Calculated properties

r2SCAN with HSE06 band edges run on film of crystalline Zr3NbN4 on a-ZrO2, with 4.5 O/nm² at the interface (remark: a learned potential made the glass; doubtful) finished: barrier height ΦBp = 3.57 eV
r2SCAN with HSE06 band edges run on film of crystalline Ti on a-Al2O3, with 7 O/nm² at the interface (remark: a learned potential made the glass; doubtful) finished: barrier height ΦBp = 4.873 eV